DFT results

According to r2SCAN, K2LiAlH6 [R-3m] has a hull distance of 0.0 meV per atom, an E_coh per atom of 2.46 eV atom⁻¹ and a D_calc of 1.62 g/cc. As measured, K2LiAlH6 (R-3m) has a density of 1.571 g/cm³. At the r²SCAN+U+rVV10 level, Co(NH3)2Cl2 [C2/m] shows a modulus of rigidity (G) of 12.1 GPa, an E of 31.7 GPa, a lateral contraction ratio ν of 0.31, a D_calc of 2.33 g/cc, a bulk modulus B of 26.8 GPa and a universal anisotropy of 0.71. Measurements on Co(NH3)2Cl2 (α) find a density of 2.097 g/cm³. According to r2SCAN, NbMoMn4InSn [P4/mmm] has an atomic volume of 16.4 Å³ per atom. At the r²SCAN+rVV10 level, Sr4La2Sb3O2 [I4/mmm] shows a plasma frequency of 2.04 eV, an rms electron group velocity at EF of 3.54 ×10⁵ m/s, a ρ·λ of 45.6 ×10⁻¹⁶ Ω m², a minimum plasma frequency of 0.26 eV, a maximum Drude plasma frequency of 2.50 eV and a best-axis ρλ of 30.6 ×10⁻¹⁶ Ω m². According to r²SCAN+rVV10, YAuTe2 [R3m] (at 300 K) has a wavenumber below which modes carry 50% of the heat in a polycrystal with 100 nm grains of 26 cm^-1 and a wavenumber below which modes carry 90% of the heat in a polycrystal with 100 nm grains of 78 cm^-1. According to r2SCAN, TbFeCl [R-3m] has a heat of formation of -1.16 eV atom⁻¹. At the r2SCAN level, Heusler Cu2TiIn [Fm-3m] shows a D_calc of 8.08 g/cc, an energy above the convex hull of competing phases of 3 meV per atom, an E_coh per atom of 3.88 eV atom⁻¹ and a density of states at the Fermi energy of 0.45 per eV per atom. According to r²SCAN+U, CaNiOs2O8 [Cmmm] has a net magnetization of 0.00 Bohr magnetons per atom. At the r2SCAN level, InSe2O5F [C222_1] shows an electron m* (∥ b) of 0.95 m0, an electron effective mass me* along the a direction of 1.6 m0 and an electron mass parallel to the c-axis of 2.6 m0. According to r2SCAN, the 119Sn Mössbauer parameters of YNb6Sn6 [Immm] has a mean IS (vs. CaSnO3 or SnO2) of 1.80 mm/s. At the r2SCAN level, Sc2RuPdGa4 [Amm2] shows a mean Sc Bader volume of 11.5 Å3, a mean Ru Bader volume of 21.7 Å3, a mean Pd Bader volume of 21.0 Å3 and a mean Ga Bader volume of 17.0 Å3. At the HSE06 level, a magnesium-on-thulium substitution in Tm4O4(BO3)Cl [P2_1/c] (site 4e at 0.32 0.61 0.78) (remark: further charges may be stable; 4f levels left out) shows a (+2/+1) thermodynamic transition level above the valence band edge of 0.51 eV, a (+2/+1) thermodynamic transition level below the conduction band edge of 6.03 eV, a (+1/-1) thermodynamic transition level above the valence band edge of 1.16 eV and a (+1/-1) thermodynamic transition level below the conduction band edge of 5.37 eV.